First-principles data

| Compound | System | Functional | Remark | Complex binding energy for neutral pair from neutral constituents (positive if bound) [eV] |
|---|---|---|---|---|
| m-HfO₂ | N_O–Sr_Hf center | HSE06 | N_O–Sr_Hf(0) has rearranged away from the named sites; the host may rearrange around N_O–Sr_Hf(0); the host may rearrange around Sr_Hf(0) | 2.73 |